Computed values

We ran DFT-PBE on RbLaSn₂O₆ (P4/mmm) and found that its volume of the conventional unit cell is 140.7 Å³ and its number of atoms in the cell is 10.